crystal, space group, theory, volume of the conventional unit cell (16 atoms) [Å³]
Cu3Au4In, "I4/mmm, #139", r²SCAN, 251.5